Calculations on TiFeRhGa (space group F-43m, No. 216) with r²SCAN yield an isochoric heat capacity (50 K) of 13.2 J/(mol K), an isochoric heat capacity (100 K) of 49.6 J/(mol K), an isochoric heat capacity (200 K) of 82.0 J/(mol K), an isochoric heat capacity (298 K) of 91.2 J/(mol K), an isochoric heat capacity (600 K) of 97.6 J/(mol K) and an isochoric heat capacity (1000 K) of 98.8 J/(mol K). With PBEsol+DMFT, we obtain for V8N (space group Fm-3m) an electronic heat capacity coefficient γ of 47.403 mJ/(mol K²).